Computed values

We ran HSE06 on cubic MgSc₂Au in Fm3̄m, no. 225 and found that its lowest zone-center optical phonon frequency (negative if imaginary) is 76.31 cm⁻¹.